Calculated properties

Compound & Space group & Case & Method & Remark & Result \\
\hline
VW$_{6}$Mo intermetallic & Cmmm & - & DFT-r2SCAN & metallic, and in good metals electrons carry most of the heat & K/G 2.09; longitudinal speed of sound 5.42 km s⁻¹; transverse sound velocity 2.93 km s⁻¹; Debye velocity 3.27 km s⁻¹; Debye temperature 390 K; κ$_{min}$ 1.0 W m⁻¹ K⁻¹ \\
InGa$_{4}$N$_{4}$Sb & Cm & - & DFT-PBEsol & - & atomic volume 14.6 Å^3/atom \\
Ba0.5Pb0.5SnO3/SrZrO3 on SrZrO3(001) & - & - & a dielectric-dependent hybrid+SOC & - & valence band lineup (Ba$_{0.5}$Pb$_{0.5}$SnO$_{3}$ measured from SrZrO$_{3}$) 0.366 eV; calculated bandgap of Ba$_{0.5}$Pb$_{0.5}$SnO$_{3}$ 3.02 eV; calculated bandgap of SrZrO$_{3}$ 5.93 eV \\
φ-AgIn$_{2}$ & I4/mcm & at 0.5 GPa & HISS & without LO-TO splitting & highest optical phonon frequency at Γ 185 1/cm \\
HfV2WO10 & P4 & at 7.5 GPa & DFT-r2SCAN & - & volume strain ε$_{V}$ -11.80 % \\
potassium plutonium oxide KPuO$_{2}$ & P6$_{3}$/mmc & - & DFT-r2SCAN & - & calculated smallest valence-to-conduction band separation at the same k-point 0.46 eV; calculated electronic band gap E$_{g}$ with SOC included 0.33 eV \\
Y$_{3}$Ga$_{7}$Al$_{2}$ intermetallic & Cmmm & - & DFT-r2SCAN & - & elastic constant C$_{11}$ 146 GPa; elastic constant C$_{12}$ 55.8 GPa; elastic constant C$_{13}$ 37.2 GPa; elastic constant C$_{22}$ 136 GPa; elastic constant C$_{23}$ 55.4 GPa; elastic constant C$_{33}$ 118 GPa \\
SrB$_{2}$S$_{4}$ & Cccm & T = 600 K & DFT-r2SCAN & - & median speed of the phonons responsible for heat conduction along the easiest heat-flow direction 4.1 km s⁻¹; τ$_{median}$ of heat carriers along the axis of largest κ 1.9 ps \\
TiNi12Sn3 & P4/mmm & - & DFT-r2SCAN & - & R at λ = 450 nm 55 %; R at λ = 550 nm 61 %; R at λ = 633 nm 68 %; R at λ = 650 nm 68 % \\
VF5 & Cc & at 1.5 GPa & HSE06+D3(BJ) & without LO-TO splitting & highest optical phonon frequency at Γ 875 1/cm \\
GaAlBP$_{3}$ & Imm2 & - & MACE-MPA-0 (machine-learned potential) & - & ΔE$_{f}$ -0.27 eV per atom \\
Ag$_{2}$Cr$_{2}$SiS$_{6}$ & C2/m & - & DFT-r2SCAN & - & convex hull distance ΔE$_{hull}$ 35 meV/atom; cohesive energy (E$_{coh}$) 3.90 eV per atom; mass density 4.09 g/cc \\
ZrSnO4 & Cmmm & - & DFT-HSE06 & - & calculated smallest valence-to-conduction band separation at the same k-point 3.89 eV; calculated electronic band gap E$_{g}$ with SOC included 3.90 eV \\
lanthanum platinum arsenide LaPtAs & I4$_{1}$md & biaxial ε$_{∥}$ = -1.5%, (110) plane & DFT-HSE06 & - & N(E) within ~0.2 eV of E$_{F}$ 0.324 states/eV per atom; strain-induced change in total energy 6.357 meV/atom; half-trace of the in-plane stress tensor (compression negative) -3.079 GPa \\
SrBiGaO4 & Cmcm & - & DFT-r2SCAN & - & magnitude of the Bi quadrupole coupling constant 446 MHz; frequency of the uppermost Bi NQR line 73.0 MHz; V$_{zz}$(Ga) 10.4 ×10²¹ V/m²; η$_{Q}$(Ga) 0.73; magnitude of the Ga quadrupole coupling constant 43.0 MHz; frequency of the uppermost Ga NQR line 23.4 MHz \\
silver gallium chloride Ag$_{5}$GaCl$_{8}$ & I$\bar{4}$ & - & r²SCAN+rVV10 & - & in-plane electron effective mass m*$_{ab}$ 0.53 m0; effective electron mass in the c direction 0.44 m0 \\